Simulation summary

With r²SCAN+rVV10, we obtain for MgHg2CdS4 (space group I-42m) a Cv (T = 50 K) of 70.4 J/(mol K), a Cv (T = 100 K) of 117.6 J/(mol K), a Cv (T = 200 K) of 167.2 J/(mol K), a Cv (T = 298 K) of 183.2 J/(mol K), a Cv (T = 600 K) of 195.2 J/(mol K) and a Cv (T = 1000 K) of 197.6 J/(mol K).
Calculations on Y7CuS5 (space group Cmcm) with r2SCAN yield a distance to the convex hull of 3 meV/atom, an atomisation energy per atom of 5.45 eV/atom, a total DOS at the Fermi energy of 0.52 per eV per atom, an unrenormalised electronic heat capacity coefficient of 15.9 mJ/(mol K²) and a ρ of 4.81 g/cm^3.